Simulation summary

Q: What does r2SCAN+rVV10 give for C$_{5}$H$_{5}$AlBr$_{3}$N (P2$_{1}$/c)?
A: The V$_{zz}$ at the N nucleus is -4.44 ×10²¹ V/m², the η of the EFG at N is 0.28, the magnitude of C$_{Q}$(N) is 2.20 MHz, the highest zero-field quadrupole resonance frequency of the N nuclei is 1.80 MHz, the V$_{zz}$ at the Al nucleus is -0.36 ×10²¹ V/m² and the η of the EFG at Al is 0.76.

Q: What does r2SCAN+rVV10 give for C$_{6}$H$_{8}$CdN$_{10}$O$_{2}$ (Fdd2)?
A: The V$_{zz}$ at the Cd nucleus is -9.79 ×10²¹ V/m², the η of the EFG at Cd is 0.76, the V$_{zz}$ at the O nucleus is -14.8 ×10²¹ V/m², the η of the EFG at O is 0.29, the magnitude of C$_{Q}$(O) is 9.16 MHz and the highest zero-field quadrupole resonance frequency of the O nuclei is 2.70 MHz.

Task: estimate the r²SCAN result for YScIn (I4mm).
Answer: V$_{zz}$ at the Y nucleus -0.58 ×10²¹ V/m², η of the EFG at Y 0.00, V$_{zz}$ at the Sc nucleus 0.37 ×10²¹ V/m², η of the EFG at Sc 0.00, magnitude of C$_{Q}$(Sc) 1.99 MHz and highest zero-field quadrupole resonance frequency of the Sc nuclei 0.426 MHz

Q: What does r²SCAN give for CaRu$_{4}$Sn$_{6}$ (I$\bar{4}$2m)?
A: The V$_{zz}$ at the Ca nucleus is 3.40 ×10²¹ V/m², the η of the EFG at Ca is 0.00, the magnitude of C$_{Q}$(Ca) is 3.35 MHz, the highest zero-field quadrupole resonance frequency of the Ca nuclei is 0.718 MHz, the V$_{zz}$ at the Ru nucleus is 5.77 ×10²¹ V/m² and the η of the EFG at Ru is 0.38.